Simulation summary

PBEsol, at the ground state's structure gives CaZn(CO3)2 (P-4) a Ce(III) 5d level depth below EC (est.) of 0.66 eV. r2SCAN+U, at the ground state's structure gives monoclinic lutetium metaphosphate (Cc) a Ce(III) 5d level depth below EC (est.) of 0.97 eV. PBEsol, at the ground state's structure gives orthorhombic gadolinium oxycarbonate (Cmcm) a Ce(III) 5d level depth below EC (est.) of 0.53 eV.